DFT results

When monoclinic intermetallic Ti₆GaAl₅ (space group C2/m, no. 12) is calculated with PET-MAD-S 1.6 (machine-learned potential), the cell volume V is 383.7 Å³ and the number of formula units Z is 2.
We ran r2SCAN+D4 on orthorhombic LaAsTe (space group Pnma, no. 62) and found that its unit-cell volume is 342.7 Å³, its number of atoms in the cell is 12 and its volume per atom is 28.56 Å³.
When tetragonal Ti₆InGaN₂ (titanium indium gallium nitride) (space group P4/mmm, no. 123) is calculated with PET-OMAD-S (machine-learned potential), the unit cell volume is 138.4 Å³ and the number of formula units Z is 1.
We ran SCAN on trigonal In₂AlAs₂Sb (space group P3m1, no. 156) and found that its unit cell volume is 169.3 Å³ and its number of formula units Z is 1.
We ran PET-OMat-S (machine-learned potential) on orthorhombic TiMoSi₄ (titanium molybdenum silicide) (space group F222, no. 22) and found that its unit-cell volume (Z = 4) is 331.5 Å³ and its volume per atom is 13.81 Å³.
When CsLiZnS2 (space group I-4m2) is calculated with DFT-PBEsol, the cell volume V is 222.1 Å³, the number of atoms in the cell is 10 and the volume per atom is 22.21 Å³.
When tetragonal SrLaRu₂Ge₂ (strontium lanthanum ruthenium germanide) (space group P4mm, no. 99) is calculated with AM05, the conventional cell volume (6 atoms) is 132.5 Å³.
We ran r2SCAN+rVV10 on orthorhombic ScAsSe₂S (space group Pnma, no. 62) and found that its conventional cell volume (20 atoms) is 478.8 Å³ and its volume per atom is 23.94 Å³.
We ran DFT (LDA) on tetragonal intermetallic Nb₅WCo₄ (space group P4/mmm, no. 123) and found that its unit cell volume (10 atoms) is 140.2 Å³.
When cubic intermetallic CeIr₂ (space group Fd3̄m, no. 227) is calculated with RPBE, the cell volume (Z = 8) is 450.2 Å³.
We ran SevenNet-0 (machine-learned potential) on rhombohedral intermetallic W₄Mo₃ (space group R3̄m, no. 166) and found that its unit-cell volume (hexagonal axes) is 338.7 Å³ and its number of atoms in the cell is 21.
When tetragonal MnS (manganese sulfide) (space group I4̄m2, no. 119) is calculated with PET-OMat-S (machine-learned potential) (remark: doubtful), the volume of the conventional unit cell is 90.43 Å³, the number of atoms in the cell is 4 and the volume per atom is 22.61 Å³.